Simulation summary

Compound, Symmetry, System, Functional, Lattice thermal conductivity (a) [W/(m K)], Lattice thermal conductivity (b) [W/(m K)], Lattice thermal conductivity (c) [W/(m K)]
NaZnSiO3(OH), P212121, T = 300 K, r2SCAN, 2.3, 1.7, 1.8